Computed values

Within GGA-PBEsol, BaSr4Ca8 (C2/m) is found to have a cell volume V of 1177 Å³ and a number of formula units Z of 2.
Within r2SCAN+rVV10, La3SbSe2 (I4/mmm) is found to have a cell volume V of 365.0 Å³, a number of formula units Z of 2 and a volume per atom of 30.42 Å³.
Within MACE-MPA-0 (machine-learned potential), Pt2RuAl4 (R3m) is found to have a cell volume V (hexagonal axes) of 321.4 Å³ and a number of atoms in the cell of 21.
Within r²SCAN, HfZr2TiN4 (I-4m2) is found to have a cell volume V (16 atoms) of 182.1 Å³ and a volume per atom of 11.38 Å³.
Hf2TiNb2N5 (R3m) was studied in GGA-PBEsol, where its cell volume V (hexagonal axes) equals 318.3 Å³, its number of atoms in the cell equals 30 and its volume per atom equals 10.61 Å³.
Within MACE-MPA-0 (machine-learned potential), CuSnAs2 (I-42d) is found to have a cell volume V of 397.1 Å³ and a number of formula units Z of 4.
Within r²SCAN, CoRu15Si16 (Fm-3m) is found to have a cell volume V of 1573 Å³, a number of formula units Z of 4 and a volume per atom of 12.29 Å³.
Within r2SCAN+rVV10, metaarsenic acid (HAsO3) (P-1) is found to have a cell volume V (20 atoms) of 214.0 Å³.
Within r²SCAN, Li4MgN2 (I41/amd) is found to have a cell volume V (Z = 4) of 308.0 Å³.
Within HSE, CaMgAl (Imma) is found to have a cell volume V of 295.5 Å³ and a number of atoms in the cell of 12.
Au3PS3 (R3c) was studied in PET-MAD-S 1.6 (machine-learned potential), where its cell volume V (hexagonal axes, 42 atoms) equals 919.9 Å³ and its volume per atom equals 21.90 Å³.
Within GGA-PBEsol, In2Al4N5As (P3m1) is found to have a cell volume V of 164.4 Å³ and a number of atoms in the cell of 12.